Computed values

Q: What does PET-MAD-S 1.6 (machine-learned potential) give for ordered Sn$_{0.25}$Si$_{0.75}$C [P$\bar{4}$3m]?
A: The unit cell volume is 93.30 Å³ and the number of atoms in the cell is 8.

Q: What does SevenNet-0 (machine-learned potential) give for CoNiW2P4 [P-3m1]?
A: The unit cell volume (8 atoms) is 107.9 Å³.